{"compound": "Na₂PtSe₂", "space_group": "Cmc2₁", "system": "F atom occupying a Se lattice site (F_Se), site 4a at 0 0.05 0.26", "method": "r²SCAN with HSE06 band edges", "E_ZPL (electron capture, initial charge 0) [eV]": 1.04, "reorganisation energy λ for electron capture by a centre of charge 0 [eV]": 0.93, "average phonon energy for electron capture in charge state 0 [meV]": 9, "Huang–Rhys factor S (lower bound, electron capture, q = 0)": 102.7, "classical barrier for nonradiative electron capture in the 0 charge state [eV]": 0.00}
{"compound": "CrRh₄Zn₃", "space_group": "P4/mmm", "method": "r2SCAN", "volume scaling exponent of the magnetic moment": 1.12, "inverse volume compressibility [GPa]": 199}